Computed values

cubic ordered Al0.25Ga0.75Bi [P-43m] was studied in PET-MAD-S 1.6 (machine-learned potential), where its conventional cell volume (8 atoms) equals 257.7 Å³. Pt [Fm-3m] was studied in SevenNet-l3i5 (machine-learned potential), where its cell volume V (4 atoms) equals 62.90 Å³ and its volume per atom equals 15.73 Å³. rhombohedral AlCd2AsS2 [R3m] was studied in r2SCAN+rVV10, where its unit cell volume (hexagonal axes) equals 432.9 Å³, its number of atoms in the cell equals 18 and its volume per atom equals 24.05 Å³. Within r2SCAN+rVV10, orthorhombic K5RbS3 [Imm2] is found to have a volume of the unit cell of 612.4 Å³ and a number of atoms in the cell of 18. Within r²SCAN, orthorhombic Ti5SiSb2 [Pnma] is found to have a cell volume V (Z = 4) of 566.4 Å³ and a volume per atom of 17.70 Å³. Li2PdIn [F-43m] was studied in PET-OMAD-S (machine-learned potential), where its cell volume (Z = 4) equals 251.5 Å³ and its volume per atom equals 15.72 Å³. hexagonal MoNbN2 [P-6m2] was studied in PET-OMat-S (machine-learned potential), where its volume of the unit cell equals 41.87 Å³ and its number of atoms in the cell equals 4. Within HSE, cubic Al4NbLu [F-43m] is found to have a unit cell volume of 416.0 Å³ and a number of atoms in the cell of 24.